| Compound | Space group | Functional | Remark | Result |
|---|---|---|---|---|
| Bi10PdCoLa10 | P-4, tetragonal | DFT-r2SCAN | - | conventional cell volume (Z = 1) 758.3 Å³; volume per atom 34.47 Å³ |
| Zn6Cu2Ag2LuLa | Imm2, orthorhombic | DFT-PBEsol | - | conventional cell volume 403.9 Å³; number of atoms in the cell 24; volume per atom 16.83 Å³ |
| NbAs2 | C2/m | PET-OMat-S+D3(BJ) (machine-learned potential) | - | conventional cell volume 213.3 Å³; number of formula units Z 4; volume per atom 17.77 Å³ |
| Sc2SbSe | Pnma | DFT-r2SCAN | - | conventional cell volume 374.2 Å³; number of atoms in the cell 16; volume per atom 23.39 Å³ |
| Ca4Se3 | R-3m, rhombohedral | DFT-PBEsol | - | conventional cell volume (hexagonal axes, 21 atoms) 587.3 Å³; volume per atom 27.97 Å³ |
| TaMg4N4 | C2/m, monoclinic | DFT-r2SCAN | - | conventional cell volume (Z = 6) 641.0 Å³ |
| CuLi2Sb | F-43m, cubic | revPBE | - | conventional cell volume 263.8 Å³; number of formula units Z 4; volume per atom 16.49 Å³ |
| RuLi4O4 | I4/m, tetragonal | BEEF-vdW | - | conventional cell volume 189.5 Å³; number of formula units Z 2; volume per atom 10.53 Å³ |
| AgTa2 | P-3m1, trigonal | EAM (force field) | doubtful: it relaxed to a cell whose proportions differ from the given one's by over 8% | conventional cell volume 54.70 Å³; number of atoms in the cell 3 |
| NiNaO2 | P63/mmc, hexagonal | RPBE | - | conventional cell volume (Z = 2) 100.3 Å³; volume per atom 12.54 Å³ |
| Na3Cs3P2 | R-3m, rhombohedral | BLYP | - | conventional cell volume (hexagonal axes) 1016 Å³; number of formula units Z 3 |
| Al4PtCo3 | Pmmm, orthorhombic | DFT-PBEsol | - | conventional cell volume (8 atoms) 96.74 Å³ |